In₄GaAs₃Sb₂ (Imm2)
functional: DFT-PBEsol
unit cell volume (20 atoms): 476.7 Å³

ZnNi2In (P4/mmm)
functional: DFT-HSE06
unit cell volume: 54.25 Å³
number of formula units Z: 1
volume per atom: 13.56 Å³

Gd3TlO (Pm-3m)
functional: DFT-r2SCAN
unit cell volume: 113.0 Å³
number of formula units Z: 1
volume per atom: 22.61 Å³

TiSiC₂ (P3m1)
functional: MACE-MPA-0+D3(BJ) (machine-learned potential)
unit cell volume: 45.38 Å³
number of formula units Z: 1

MoO₃ (Pnna)
functional: DFT (LDA)
unit cell volume (16 atoms): 201.8 Å³
volume per atom: 12.61 Å³

WMo₃N₄ (P-6m2)
functional: DFT-r2SCAN
unit cell volume: 80.27 Å³
number of atoms in the cell: 8
volume per atom: 10.03 Å³

V₃CoNi₂Si₃ (P3m1)
functional: SevenNet-0 (machine-learned potential)
unit cell volume: 123.2 Å³
number of formula units Z: 1

TiNi4Pt5 (P4/mmm)
functional: PET-OMat-S (machine-learned potential)
unit cell volume: 137.3 Å³
number of formula units Z: 1

TiV₂Cr (Fm-3m)
functional: DFT-r2SCAN
unit cell volume (Z = 4): 215.0 Å³

FrRbAg2Te2 (P-3m1)
functional: DFT-HSE06
unit cell volume: 223.9 Å³
number of atoms in the cell: 6
volume per atom: 37.32 Å³

Ti₃In₂ (R-3m)
functional: PET-OMat-S (machine-learned potential)
unit cell volume (hexagonal axes, Z = 3): 286.9 Å³

Zr3Ge2Sb4 (Pmm2)
functional: DFT-r2SCAN
unit cell volume (18 atoms): 398.7 Å³
volume per atom: 22.15 Å³

Mg3CrI8 (C2/m)
functional: r2SCAN+U+rVV10
unit cell volume: 817.0 Å³
number of formula units Z: 2

PtNi3Se6 (R3)
functional: r2SCAN+rVV10
unit cell volume (hexagonal axes): 536.7 Å³
number of atoms in the cell: 30
volume per atom: 17.89 Å³

RuNi₂Ag (R-3m)
functional: DFT-PBEsol
unit cell volume (hexagonal axes): 153.3 Å³
number of atoms in the cell: 12
volume per atom: 12.77 Å³

Ruddlesden–Popper Cs₂SnI₂Cl₂ (I4/mmm)
functional: r2SCAN+rVV10
unit cell volume (Z = 2): 580.3 Å³